DFT results

With GGA-PBEsol, we obtain for LiNbO3-type ScFeO₃ a bulk modulus of 177 GPa.

Calculations on a self-localized hole in Cu₄Bi₄S₉ (Pnma, No. 62) with r²SCAN (remark: no self-trapped carrier was found) yield a trapping energy of 0.00 eV.

With r²SCAN, we obtain for Al₄Au₃Ca₂Si₂ (Cmmm, No. 65) a field gradient Vzz (Ca) of 1.24 ×10²¹ V/m², a field gradient's asymmetry (Ca) of 0.33, a quadrupole coupling size (Ca) of 1.23 MHz, a highest NQR line (Ca) of 0.260 MHz and a field gradient Vzz (Si) of 2.09 ×10²¹ V/m².

With r²SCAN, we obtain for Na₂ScCO₇P (P2₁/m, No. 11) a nearest neighbours (C–O) of 1.25 Å, a nearest neighbours (P–O) of 1.53 Å, a nearest neighbours (Sc–O) of 2.09 Å and a nearest neighbours (Na–O) of 2.24 Å.

With GGA-PBEsol, we obtain for MnSn (P213) (on the lattice of MnGe) a density of states within about 0.2 eV of the Fermi level of 0.942 states/eV per atom, a spin polarisation near the Fermi level of 3.08 % and a largest spin moment on one atom of 1.591 μB.

Calculations on delafossite cuprous aluminate (R3̄m, No. 166) with DSH yield an onset of strong absorption (10 per μm) of 4.962 eV, a reflectance at 589 nm of 12.01 %, a refractive index at 589 nm of 2.061, an extinction coefficient at 589 nm of 0.000, a refractive index at 193 nm of 2.114 and an extinction coefficient at 193 nm of 1.908.

With r²SCAN, we obtain for Ta4NbCr (P4/mmm) a states at the Fermi level per eV per atom of its element (Ta 5d) of 0.83, a states at the Fermi level per eV per atom of its element (Nb 4d) of 1.06 and a states at the Fermi level per eV per atom of its element (Cr 3d) of 1.15.

With r2SCAN+rVV10, we obtain for molybdenum phosphide (101̄0) [P6̄m2] on top of PrCd(110) [Pm3̄m] a work of separation of 2.86 J/m², a shortest distance across of 2.77 Å and a contact potential of 2.00 eV.

Calculations on TlBiS4 (Pcca) (temperature: 900, bands: hse06, carriers: electrons, doping: 19) with strained cells' levels (r2SCAN, without spin-orbit coupling) yield an electrons' deformation potential of 3.2 eV.

With HSE, we obtain for Hf₃GeO₈ (Pmmm, No. 47) a lowest optical phonon at the zone centre (negative if imaginary) of 58.43 cm⁻¹.

With r2SCAN+rVV10, we obtain for Cu₂Ni₂Sr₃Sb₄ (P3̄m1, No. 164) a states at the Fermi level of 0.49 per eV per atom.

With r2SCAN shifted to the HSE06 gap, we obtain for Rb2CdO2 (Pbcn) a refractive index at long wavelengths of 1.84, an electronic permittivity of 3.38, a refractive index at 589 nm of 1.92, a birefringence at long wavelengths of 0.111, a birefringence at 589 nm of 0.120 and an onset of direct absorption at 1 per μm of 2.79 eV.

With r2SCAN+U, we obtain for Tl-2212 (Tl2212) an energy above hull of 2 meV/atom, a density of 7.28 g/cm³ and a formation energy with spin-orbit coupling of -1.764 eV/atom. When it is measured, the density is 7.46 g/cm³ (2212, theoretical density of ideal crystal).

With r²SCAN, we obtain for Ga₂ZnCu₅ (P4/mmm, No. 123) a resistivity times mean free path along worst axis of 8.98 ×10⁻¹⁶ Ω m².

With r2SCAN+U, we obtain for Ca₃MnV₄P₈O₃₂ (C2/m, No. 12) (remark: the magnetic order is undecided) a net moment of 0.00 μB per atom.

With GGA-PBEsol, we obtain for BSi2P (I-42d) (at 6 GPa) (remark: doubtful: the gap is so narrow that the bands may be crossed or inverted) a calculated band gap of 0.14 eV.